r2SCAN run on orthorhombic Y4CS2 in Cmmm, #65, (201) slab, outermost layer Y, subsurface Y2CS2 finished: tensile surface stress averaged over directions = 1.1 N/m
r2SCAN run on NdCoGe3 in I4mm finished: electrons per atom (filled shells, Ge 4p) = 2.7, band centre from the Fermi level (filled shells, Ge 4p) = -3.61 eV
r²SCAN+rVV10 run on triclinic C18H14N2O4S in P-1, #2 finished: hole mass (along c) = 2.8 m_e, hole mass (at 13° from a) = 29 m_e
HSE06 + SOC run on orthorhombic Bi2Se2S in Immm, #71, electrons as charge carriers finished: Seebeck coefficient at 300 K (doping 1e+18 per cm³) = -215 μV/K, Seebeck coefficient at 300 K (doping 1e+19 per cm³) = -108 μV/K, Seebeck coefficient at 300 K (doping 1e+20 per cm³) = -60 μV/K
r2SCAN run on orthorhombic Fr2CuAgTiTe4 in C222, #21 finished: mean electronic relative permittivity = 6.145, long-wavelength refractive index (mean over directions) = 2.479
r²SCAN+rVV10 run on amorphous B51N35C14 at 2.341 g/cm³ (remark: a learned potential made the glass) finished: pressure = -1.3 GPa
r²SCAN+rVV10 run on monoclinic Th(C2O4)2·4H2O in C2/c, #15 finished: bulk over shear modulus = 2.63, longitudinal sound speed = 4.10 km/s, transverse sound speed = 2.06 km/s, mean sound speed = 2.31 km/s, Debye temperature = 318 K, minimum lattice thermal conductivity = 0.98 W/(m K)
r²SCAN+rVV10 run on monoclinic Tl2CeU2S6 in C2/m, #12 finished: resistivity times mean free path along worst axis = 957 ×10⁻¹⁶ Ω m², spin polarisation of current = 100 %
r²SCAN+rVV10 run on AgGaSe2(110) with a MgSiAs2(110) overlayer, lattice match 2 (remark: this method missed its lab check) finished: valence offset (film less substrate) = 0.07 eV, conduction offset (film less substrate) = 0.70 eV
r2SCAN run on monoclinic Bi6ZrO8(PO4)2 in C2, #5 finished: bulk over shear modulus = 2.42, longitudinal sound speed = 3.53 km/s, transverse sound speed = 1.82 km/s, mean sound speed = 2.04 km/s, Debye temperature = 251 K, minimum lattice thermal conductivity = 0.68 W/(m K)
DD-RSH-CAM run on rock-salt MgSe in Fm-3m, #225, As dopant on a Se site finished: transition level above valence band (+3/+1) = 0.72 eV, transition level below conduction band (+3/+1) = 2.37 eV, transition level above valence band (+1/0) = 0.92 eV, transition level below conduction band (+1/0) = 2.17 eV, transition level above valence band (0/-1) = 1.18 eV, transition level below conduction band (0/-1) = 1.91 eV
r2SCAN run on rhombohedral MgNi2IrO6 in R3, #146 finished: Curie temperature = 314 K, mean field temperature = 474 K, Curie Weiss temperature = -575 K, magnon bandwidth = 171 meV, spin wave stiffness = 1120 meV Å², exchange stiffness = 4.4 pJ/m